| Compound | Space group | Theory | Remark | Result |
|---|---|---|---|---|
| Au₂SrSiSe₄ | No. 23 | r²SCAN+rVV10 | has imaginary modes | most negative vibrational frequency of the lattice -9 1/cm; phonon cutoff frequency 428 1/cm; highest zone-centre LO frequency 420 1/cm |
| In₂Ir | No. 70 | r²SCAN | has imaginary modes | most negative vibrational frequency of the lattice -28 1/cm; phonon cutoff frequency 213 1/cm |
| CaGaAs | Pnma | r²SCAN | has imaginary modes | most negative vibrational frequency of the lattice -41 1/cm |
| RbLi₂B₃H₁₂ | No. 180 | r²SCAN | has imaginary modes | most negative vibrational frequency of the lattice -277 1/cm; phonon cutoff frequency 2481 1/cm; highest zone-centre LO frequency 2481 1/cm |
| VTi₃La₂O₁₀ | No. 21 | r²SCAN+U | has imaginary modes | most negative vibrational frequency of the lattice -105 1/cm |
| Sr3ZnO4 | Cmmm | r²SCAN | has imaginary modes | most negative vibrational frequency of the lattice -141 1/cm; phonon cutoff frequency 512 1/cm; highest zone-centre LO frequency 512 1/cm |
| CaSn3Se4 | Cmmm | r²SCAN+rVV10 | has imaginary modes | most negative vibrational frequency of the lattice -26 1/cm |
| Fe₂Bi₂O₇ | No. 227 | r²SCAN+U | has imaginary modes | most negative vibrational frequency of the lattice -77 1/cm |